Simulation summary

monoclinic ScSbF6 [Pc, no. 7]
functional: r²SCAN+rVV10
net moment: 0.00 μB per atom

orthorhombic NbSiB [Cmcm, no. 63]
functional: PBEsol
net moment: 0.00 μB per atom

monoclinic SrGdAgS3 [C2/m, no. 12]
functional: r2SCAN
net moment: 0.00 μB per atom

monoclinic Ba4Ge3O10 [C2/c, no. 15]
functional: PBEsol
net moment: 0.00 μB per atom

tetragonal Mn2Fe2NiIrAl2 [P-4m2, no. 115]
functional: r2SCAN
net moment: 0.00 μB per atom

rhombohedral Ti4VS8 [R-3m, no. 166]
functional: r2SCAN
net moment: 0.08 μB per atom

tetragonal YTi2Ga2 [I4/mmm, no. 139]
functional: r2SCAN
net moment: 0.00 μB per atom

tetragonal La2MnRuP2O2 [P-4m2, no. 115]
functional: r2SCAN
remark: the magnetic order is undecided
net moment: 0.27 μB per atom

rhombohedral Hf2Nb2C3 [R-3m, no. 166]
functional: r2SCAN
net moment: 0.00 μB per atom

rhombohedral Hg3In2Se6 [R3, no. 146]
functional: r²SCAN+rVV10
net moment: 0.00 μB per atom

monoclinic K3AgCo2F9 [C2/m, no. 12]
functional: r²SCAN+U
net moment: 0.00 μB per atom

LuNi5 [P6/mmm]
functional: r²SCAN+SOC
net moment: 0.31 μB per atom

trigonal MnFe2Co4Pt2 [P3m1, no. 156]
functional: rVV10
net moment: 1.54 μB per atom

triclinic CoSnCl4F2 [P-1, no. 2]
functional: r2SCAN
net moment: 0.38 μB per atom

MgZrO3 [R3c]
functional: r²SCAN+rVV10
net moment: 0.00 μB per atom

orthorhombic VIr2Pd [Ama2, no. 40]
functional: r2SCAN
net moment: 0.00 μB per atom

Ta2CrPt9 [P4/mmm]
functional: r2SCAN
net moment: 0.35 μB per atom

tetragonal LiGaGeSe4 [I-4, no. 82]
functional: r²SCAN+rVV10
net moment: 0.00 μB per atom

cubic UO2 [Fm-3m, no. 225]
functional: BEEF-vdW
net moment: 0.67 μB per atom

Ti5Rh6In [P2/m]
functional: r2SCAN
net moment: 0.00 μB per atom

monoclinic ordered In0.8Al0.2N [Cc, no. 9]
functional: r2SCAN
net moment: 0.00 μB per atom

CaMo5O8 [P21/c]
functional: r²SCAN+U
net moment: 0.00 μB per atom

orthorhombic ZrFeSi [Pnma, no. 62]
functional: r2SCAN
net moment: 0.67 μB per atom

tetragonal Co2AuCuN [P4/mmm, no. 123]
functional: PBEsol
net moment: 0.43 μB per atom

monoclinic ThTa2O7 [C2/m, no. 12]
functional: HSE06
net moment: 0.00 μB per atom

hexagonal Gd2O3
functional: PBEsol+SOC
net moment: 2.78 μB per atom

hexagonal CsPuCO5 [P63/mmc, no. 194]
functional: HISS
net moment: 0.38 μB per atom

monoclinic Na2AlTaO5 [Cc, no. 9]
functional: r2SCAN
net moment: 0.00 μB per atom

rhombohedral NbTaCr2C4 [R-3m, no. 166]
functional: HLE17
net moment: 0.61 μB per atom

tetragonal La3Si2 [P4/mbm, no. 127]
functional: r²SCAN+rVV10
net moment: 0.15 μB per atom

orthorhombic Rh3Sn [Pmmn, no. 59]
functional: r2SCAN
net moment: 0.00 μB per atom

ZrIrPtNi [Pmmm]
functional: PBEsol
net moment: 0.03 μB per atom